First-principles data

Q: What does r2SCAN give for hexagonal CaMgPd (space group P-62m)?
A: The small-sphere absorption in water over the 400–700 nm range is 35 μm²/μm³ and the small-sphere absorption in water over the 700–1350 nm range is 3.5 μm²/μm³.

Task: estimate the r²SCAN+D3(BJ) result for a free-standing 2D crystal of monoclinic IrNiSe4 (space group C2/m) (layer count 1).
Answer: energy of cleavage 0.7 J/m2

Task: estimate the r²SCAN + spin-orbit coupling result for half-Heusler HfPtSn.
Answer: valence-band ΔSO 0.53 eV, magnitude of the valence-band spin splitting 22 meV, conduction-band spin splitting 8 meV and spin-splitting coefficient αCB 0.22 eV Å

Q: What does LDA give for orthorhombic AgIrSc2 (space group Immm)?
A: The density of electronic states g(E) within roughly 0.4 eV on either side of the Fermi level is 0.650 states/eV per atom.

Q: What does PET-OMat-S (machine-learned potential) give for Rh3AsP (space group I212121) (+1.6% biaxial strain in the (100) plane)?
A: The strain energy Es is 6.612 meV/atom and the average in-plane stress (σxx + σyy)/2 (tensile > 0) is 4.353 GPa.

Q: What does r2SCAN give for La2NbRh3As4 (space group P-4m2)?
A: The plasma frequency is 2.84 eV, the vF,rms is 4.44 ×10⁵ m/s, the ρ0λ product is 31.0 ×10⁻¹⁶ Ω m², the minimum plasma energy ħω_p is 1.16 eV, the maximum plasma frequency is 3.38 eV and the resistivity–mean free path product along the best axis is 23.0 ×10⁻¹⁶ Ω m².

Task: estimate the PBEsol result for Ru2VO6 (space group Cmmm) (remark: without LO-TO splitting).
Answer: ω_max(Γ) 778 1/cm

Q: What does r2SCAN give for rhombohedral IrO12Y6 (space group R-3)?
A: The ⟨μ_spin(Ir)⟩ including induced moments is 3 μ_B.